Simulation summary

When Ag3Bi3AlS8 in R-3m is calculated with DFT (r2SCAN), the energy above the hull (EAH) is 58 meV atom⁻¹, the cohesive energy is 3.27 eV/atom, the DOS at E_F is 0.29 per eV per atom, the band-structure Sommerfeld coefficient γ_band is 10.3 mJ/(mol K²), the density is 6.13 g/cm3 and the formation enthalpy with spin-orbit coupling is -0.368 eV/atom. When Ti3Pt2Zn in Pmma is calculated with DFT (r2SCAN), the energy above the hull (EAH) is 42 meV atom⁻¹, the cohesive energy is 5.24 eV/atom, the DOS at E_F is 0.40 per eV per atom, the band-structure Sommerfeld coefficient γ_band is 5.70 mJ/(mol K²), the density is 10.79 g/cm3 and the formation enthalpy with spin-orbit coupling is -0.753 eV/atom. When Ni3PdPt in C2/m is calculated with DFT (r2SCAN), the energy above the hull (EAH) is 89 meV atom⁻¹, the cohesive energy is 4.73 eV/atom, the DOS at E_F is 0.92 per eV per atom, the band-structure Sommerfeld coefficient γ_band is 10.80 mJ/(mol K²), the density is 12.42 g/cm3 and the formation enthalpy with spin-orbit coupling is 0.017 eV/atom. We ran DFT (r2SCAN) on Ta4ZnC2P in P-6m2 and found that its energy above the hull (EAH) is 67 meV atom⁻¹, its cohesive energy is 7.12 eV/atom, its DOS at E_F is 0.32 per eV per atom, its band-structure Sommerfeld coefficient γ_band is 6.08 mJ/(mol K²), its density is 12.62 g/cm3 and its formation enthalpy with spin-orbit coupling is -0.634 eV/atom. When AgGa3 in Pmm2 is calculated with DFT (r2SCAN), the energy above the hull (EAH) is 79 meV atom⁻¹, the cohesive energy is 2.77 eV/atom, the DOS at E_F is 0.28 per eV per atom, the band-structure Sommerfeld coefficient γ_band is 2.68 mJ/(mol K²) and the density is 7.36 g/cm3. When TaNi14Sn in P4/mmm is calculated with DFT (r2SCAN), the energy above the hull (EAH) is 54 meV atom⁻¹, the cohesive energy is 4.84 eV/atom, the DOS at E_F is 1.07 per eV per atom, the band-structure Sommerfeld coefficient γ_band is 40.3 mJ/(mol K²), the density is 10.19 g/cm3 and the formation enthalpy with spin-orbit coupling is -0.069 eV/atom. We ran DFT (r2SCAN) on Ba4Zn6F19 in I23 and found that its energy above the hull (EAH) is 72 meV atom⁻¹, its cohesive energy is 4.32 eV/atom, its DOS at E_F is 0.07 per eV per atom, its band-structure Sommerfeld coefficient γ_band is 4.9 mJ/(mol K²) and its density is 5.09 g/cm3. We ran DFT (r2SCAN) on Sr2MgRh4Bi3 in P-4m2 and found that its energy above the hull (EAH) is 62 meV atom⁻¹, its cohesive energy is 3.89 eV/atom, its DOS at E_F is 0.61 per eV per atom, its band-structure Sommerfeld coefficient γ_band is 14.4 mJ/(mol K²), its density is 8.95 g/cm3 and its formation enthalpy with spin-orbit coupling is -0.462 eV/atom. When BaInGa in P-6m2 is calculated with DFT (r2SCAN), the energy above the hull (EAH) is 47 meV atom⁻¹, the cohesive energy is 2.99 eV/atom, the DOS at E_F is 0.52 per eV per atom, the band-structure Sommerfeld coefficient γ_band is 3.72 mJ/(mol K²) and the density is 5.45 g/cm3. We ran r²SCAN+rVV10 on Cu5PuBr12 in C2/m and found that its energy above the hull (EAH) is 36 meV atom⁻¹, its cohesive energy is 3.06 eV/atom, its DOS at E_F is 0.45 per eV per atom, its band-structure Sommerfeld coefficient γ_band is 19.1 mJ/(mol K²), its density is 5.40 g/cm3 and its formation enthalpy with spin-orbit coupling is -0.715 eV/atom. When V3Mo3Sb2 in R32 is calculated with DFT (r2SCAN), the energy above the hull (EAH) is 35 meV atom⁻¹, the cohesive energy is 4.66 eV/atom, the DOS at E_F is 0.64 per eV per atom, the band-structure Sommerfeld coefficient γ_band is 12.08 mJ/(mol K²), the density is 9.13 g/cm3 and the formation enthalpy with spin-orbit coupling is -0.153 eV/atom. We ran DFT (r2SCAN) on Zn3Ga5 in R-3m and found that its energy above the hull (EAH) is 91 meV atom⁻¹, its cohesive energy is 2.24 eV/atom, its DOS at E_F is 0.27 per eV per atom, its band-structure Sommerfeld coefficient γ_band is 5.04 mJ/(mol K²) and its density is 6.78 g/cm3.